KTe3Tl in #9, gap: own, wavelength: 2000, thickness: 500
functional: r²SCAN+rVV10 with independent particles and r²SCAN+rVV10's gap, at 2000 nm
refractive index at 2000 nm: 3.82
birefringence at 2000 nm: 0.996